Simulation summary

Ti4Nb2C3As3 in C2/c by r2SCAN => density of states at the Fermi energy 0.39 per eV per atom
LaNi4ZnGa2 in R-3m by r2SCAN => bulk modulus B$_0$ 118 GPa
Y4BCl6 in Pbam by r2SCAN+rVV10 => V$_{zz}$ at the B nucleus 0.13 ×10²¹ V/m², B quadrupolar asymmetry parameter η$_Q$ 0.79, magnitude of e²qQ/h at the B site 0.131 MHz, highest nuclear quadrupole resonance frequency of boron 0.072 MHz
F$_6$FeTl in P$\bar{3}$1c, No. 163 by r2SCAN+U => energy above the hull (EAH) 29 meV/atom, volumetric mass density 5.66 g/cm^3, SOC-corrected formation energy -2.283 eV/atom
In$_3$La$_3$NiPt$_2$ in P31m, No. 157, $\mathrm{V_{In}}^{0}$ center, 27-atom cell, from the pure elements by r2SCAN+rVV10 => energy of formation 1.98 eV
tI32-BaGe$_3$ by r2SCAN => formation enthalpy -0.33 eV/atom
KAuO2 in Pmmm, holes by r2SCAN+SOC => largest ratio of power factor to scattering time at room temperature 14 ×10¹⁰ W/(m K² s), largest ratio of power factor to scattering time at 600 K 38 ×10¹⁰ W/(m K² s), largest ratio of power factor to scattering time at 900 K 56 ×10¹⁰ W/(m K² s)
NiAs-type CrSb in P63/mmc by r2SCAN+SOC => MAE/V 1.35 MJ/m³, magneto-crystalline anisotropy energy E$_{MCA}$ 0.35 meV per magnetic atom
Al$_2$Au$_3$Zn$_2$ in C2/m, No. 12 by r2SCAN => interband ε$_2$ at 3 eV 12, interband ε$_2$ at 5 eV 4.3
amorphous Nb33Al29Ti20Ge18 oxide by r2SCAN+rVV10 (remark: a learned potential made the glass) => harmonic heat capacity at 500 K 0.694 J/(g K), harmonic heat capacity at 600 K 0.724 J/(g K)
CuNi$_{14}$Ti in P4/mmm, No. 123 by r2SCAN => V$_{zz}$ at the Ti nucleus -1.10 ×10²¹ V/m², Ti quadrupolar asymmetry parameter η$_Q$ 0.00, magnitude of e²qQ/h at the Ti site 6.55 MHz, highest nuclear quadrupole resonance frequency of titanium 1.40 MHz, V$_{zz}$ at the Cu nucleus 0.16 ×10²¹ V/m², Cu quadrupolar asymmetry parameter η$_Q$ 0.00
Se$_8$TaVZr$_2$ in P$\bar{1}$, No. 2 by r2SCAN (remark: doubtful: it includes the strain energy of another functional's geometry) => formation enthalpy -1.22 eV/atom